At the r2SCAN shifted to the HSE06 gap level, B6 Cd1 O12 Ra2 (R-3, No. 148) shows a lowest photon energy with direct absorption coefficient α_dir ≥ 1 μm⁻¹ of 6.81 eV, a theoretical E_onset − Eg of 0.77 eV, a lowest photon energy with direct absorption coefficient α_dir ≥ 10 μm⁻¹ of 7.85 eV, an α at 589 nm (direct transitions only) of 0.00 per μm and an ideal PCE at 0.5 μm absorber thickness (direct transitions only) of 0.0 %.